First-principles data

According to DFT (r2SCAN), MgOs2O6 (P42/mnm) has a D$_{calc}$ of 8.55 g/cc, an energy relative to competing phases of -74 meV per atom and an atomization energy per atom of 5.47 eV/atom.
According to DFT (r2SCAN), LaLuO3 (P-6m2) has a mean atomic volume of 20.0 Å^3/atom.
According to hybrid DFT (HSE06), Rb$_{2}$MgSiS$_{4}$ (Fddd) has a calculated band gap E$_{g}$ of 4.50 eV.
At the DFT (PBE) level, the lithium magnesium hafnium oxide Li$_{2}$MgHfO$_{4}$ (I-4m2) shows a D$_{calc}$ of 5.75 g/cc, an energy relative to competing phases of 13 meV per atom and an atomization energy per atom of 5.69 eV/atom.
At the r2SCAN, with faces that PET-OMat relaxed and DFT didn't level, UAsTe (P4/nmm) (face: (0 0 1)) shows a formation energy ΔE$_{f}$ of a 5 nm nanocrystal, based on slabs optimized with a machine-learning force field alone of -0.902 eV/atom.
According to DFT (PBEsol), the lutetium osmium silicide LuOs$_{2}$Si$_{2}$ (I4/mmm) (wavelength: 633, thickness: 10) has a minimum principal-axis plasma energy ħω_p,min of 4.62 eV, a second-highest principal plasma energy divided by the highest of 0.84, a R at 633 nm of 41 %, a LSPR quality factor −ε′/ε″ (λ = 633 nm) of 0.00, a lightness L* of 69 and a CIELAB a* of 4.
According to hybrid DFT (HSE06), Mg2FeH4 (Cmcm) has a calculated minimum vertical gap between the valence and conduction bands of 2.44 eV.
According to DFT (r2SCAN), Ni2Po2Cl (P3m1) has a mean atomic volume of 23.7 Å^3/atom.
At the PBEsol+D3(BJ) level, 1T-tin disulfide (+1% equibiaxial strain in (0001), other strain components zero) shows an effective mass of electrons of 0.37 mₑ.
At the DFT (r2SCAN) level, LaRu3Zn2 (P6/mmm) shows a D$_{calc}$ of 9.11 g/cc, an atomization energy per atom of 4.43 eV/atom and a total density of states (TDOS) at E$_{F}$ of 0.57 per eV per atom.
At the DFT (r2SCAN) level, ScInN2 (Pmn21) shows a calculated band gap E$_{g}$ of 1.82 eV.
According to DFT (PBE), sodium indate (R-3m) has a D$_{calc}$ of 5.46 g/cc, an energy relative to competing phases of -144 meV per atom and an atomization energy per atom of 4.03 eV/atom.